DFT results

DD-RSH-CAM run on m-hafnium oxide, O vacancy (VO), 4e site (0.43, 0.17, 0.66) (remark: further charges may be stable) finished: (2−/1−) thermodynamic transition level above the valence band edge = 6.35 eV, (2−/1−) thermodynamic transition level below the conduction band edge = 0.52 eV
r2SCAN+rVV10 with HSE06 band edges run on film of body-centered cubic Ta(110) on tetragonal Dy2O2Te(101) (remark: this method failed a lab check: a barrier's change between two metals on one substrate; 4f levels left out) finished: Schottky barrier to the conduction band = -0.123 eV, Schottky barrier to the valence band = 1.79 eV
r2SCAN+U run on Ba2CoWO6 (Fm-3m), (111) surface, ending in half a plane of Co over BaO3 finished: calculated surface electronic gap = 2.34 eV
DFT-r2SCAN run on LaZrSbO6 (P312), evaluated at temperature T = 300 K finished: lattice component of thermal conductivity (κl) = 5.3 W m-1 K-1, isotopically pure lattice thermal conductivity = 5.3 W m-1 K-1, phonon thermal conductivity κph in grains of size 100 nm = 3.9 W m-1 K-1, phonon thermal diffusivity Dph = 2.4 mm²/s, isochoric heat capacity Cv = 2.20 MJ/(m³ K), heat-capacity-weighted anharmonic linewidth (% of frequency) = 1.6
r2SCAN+rVV10 run on tetragonal MgF2(101)/triclinic HfZrO4(110) [baddeleyite (110)] stack finished: separation work = 1.27 J/m², shortest interatomic distance across the interface = 1.94 Å, interface dipole potential step ΔV = 0.96 eV
DFT-PBEsol run on Hf5ZrAlAs2 (Amm2) finished: atomic volume = 19.2 Å³ per atom
r2SCAN with HSE06 band edges run on cubic silver oxide (Pn-3m), interstitial Li (Li_i), chemical potentials set by the host's decomposition products finished: formation energy at the VBM for charge state +1 = 0.89 eV, formation energy at the VBM for charge state 0 = 1.89 eV
DFT-r2SCAN run on VWP2 (P-3m1) finished: volume-specific absorption cross-section σ_abs/V of a small sphere in H₂O (400–700 nm) = 12 μm²/μm³, volume-specific absorption cross-section σ_abs/V of a small sphere in H₂O (700–1350 nm) = 4.1 μm²/μm³
r2SCAN+SOC run on Cd3Hg2ZnS6 (P3m1) finished: electron effective mass = 0.11 m0
r2SCAN+rVV10 run on Pb3Bi2Te6 (P3112) finished: shear modulus G = 22 GPa, Young's modulus = 53 GPa
HISS run on TiMoPtAl5 (Pmm2) finished: density of states within about 0.2 eV of the Fermi energy = 0.395 states/eV per atom
DFT-r2SCAN run on CaAu6Zn6 (P6/mmm) finished: 450 nm reflectance = 70 %, 550 nm reflectance = 73 %, 633 nm reflectance = 77 %, 650 nm reflectance = 77 %
DFT-r2SCAN run on Hf3FeRu4 (P4/mmm) finished: logarithmic volume derivative of the magnetic moment = 0.41, B = 210 GPa
r2SCAN+rVV10 run on zinc tin antimonide (P3m1) finished: shear modulus G = 23 GPa, Young's modulus = 59 GPa
DFT-r2SCAN run on LiPt2CdGa2 (P-3m1) finished: Ga 4p PDOS per atom integrated over occupied states = 2.4, centroid of the occupied Ga 4p PDOS (EF = 0) = -3.80 eV
DFT-r2SCAN run on Mg2Ga5 (I4/mmm) finished: relative increase in electrical resistivity with temperature at 300 K = 0.36 % per K, volume resistivity at 77 K = 2.9 micro-ohm cm, ρ_wire (8 nm, 300 K, best of three axes) = 33 micro-ohm cm, current-weighted average electron MFP ⟨ℓ⟩ at 300 K = 13 nm, transport relaxation time τtr (Drude model, 300 K) = 12 fs, electronic thermal conductivity LσT at 300 K (Wiedemann–Franz) = 43 W m-1 K-1